First-principles data

## GaAl4As4Sb (I-4m2)
LDA results
unit cell volume: 473.9 Å³
number of formula units Z: 2

## PdZnSb2 (P-3m1)
r2SCAN+SOC results
unit cell volume: 86.24 Å³
number of atoms in the cell: 4
volume per atom: 21.56 Å³

## RbLiTe (P4/nmm)
r2SCAN results
unit cell volume (6 atoms): 195.5 Å³

## C49 TiSi2 (Cmcm)
PBEsol results
unit cell volume: 167.6 Å³
number of atoms in the cell: 12

## SnGe4Si (P3m1)
r2SCAN results
unit cell volume: 145.4 Å³
number of formula units Z: 1

## La3Co4Sn4 (I-43m)
r2SCAN results
unit cell volume (Z = 2): 489.5 Å³

## Ti4C3As (C2/m)
r2SCAN results
unit cell volume (16 atoms): 188.1 Å³

## KNaCa2Br6 (R3)
LDA results
unit cell volume (hexagonal axes): 919.5 Å³
number of formula units Z: 3
volume per atom: 30.65 Å³

## V2Si (I4/mmm)
r2SCAN results
unit cell volume: 77.22 Å³
number of formula units Z: 2

## AlRuVO5 (P21/c)
r2SCAN+U results
unit cell volume (64 atoms): 615.7 Å³

## WSSe (P-3m1)
PBE+D3(BJ) results
unit cell volume: 111.4 Å³
number of atoms in the cell: 6

## CsTaB2O6 (Amm2)
PBEsol results
unit cell volume (Z = 2): 292.4 Å³
volume per atom: 14.62 Å³

## SrNi4Bi12 (Im-3)
r2SCAN+rVV10 results
unit cell volume: 893.5 Å³
number of formula units Z: 2

## wurtzite MgS (P63mc)
PBE0 results
unit cell volume (Z = 2): 90.43 Å³

## CaNi2SiAs (I4mm)
r2SCAN+rVV10 results
unit cell volume (10 atoms): 154.9 Å³
volume per atom: 15.49 Å³

## Cu5NiSe8 (F-43m)
PBEsol results
unit cell volume: 1029 Å³
number of atoms in the cell: 56

## AgB2S4O16 (P-1)
r2SCAN results
unit cell volume: 298.3 Å³
number of atoms in the cell: 23

## Al4Si2O8(OH)F3 (Pc)
r2SCAN results
unit cell volume (38 atoms): 345.8 Å³

## NbV2 (Fd-3m)
r2SCAN results
unit cell volume (Z = 8): 361.9 Å³

## Zn4SbP3I4 (Cm)
LDA results
unit cell volume (Z = 2): 644.5 Å³

## NaCoF3 (Pnma)
HSE06 results
remark: not the ground state
unit cell volume (Z = 4): 238.8 Å³

## Sc4Zr2Cr2ON (I4/mmm)
PET-OMat-S (machine-learned potential) results
unit cell volume (Z = 2): 355.6 Å³
volume per atom: 17.78 Å³

## MgY2 (R32)
PBE results
unit cell volume (hexagonal axes): 538.9 Å³
number of atoms in the cell: 18

## Pt2ThO4 (I41/a)
r2SCAN results
unit cell volume: 364.6 Å³
number of atoms in the cell: 28
volume per atom: 13.02 Å³

## W6AlSi (Pm-3)
SevenNet-0 (machine-learned potential) results
unit cell volume (8 atoms): 123.6 Å³

## LuHf4Ga4As (Pmmn)
r2SCAN results
unit cell volume: 386.6 Å³
number of formula units Z: 2

## LaYAlScO6 (R3)
PW91 results
unit cell volume (hexagonal axes): 425.4 Å³
number of formula units Z: 3

## RuPb2 (P4/mmm)
LDA results
unit cell volume: 67.63 Å³
number of formula units Z: 1
volume per atom: 22.54 Å³

## CsKF2 (R-3m)
revPBE results
unit cell volume (hexagonal axes): 296.3 Å³
number of formula units Z: 3

## Sr(NO3)2 (Pa-3)
vdW-DF2 results
unit cell volume (Z = 4): 494.6 Å³

## Pd7In (I4/mmm)
MACE-MPA-0 (machine-learned potential) results
unit cell volume: 256.2 Å³
number of formula units Z: 2

## ScAgZn2 (Fm-3m)
r2SCAN-L results
unit cell volume: 266.1 Å³
number of formula units Z: 4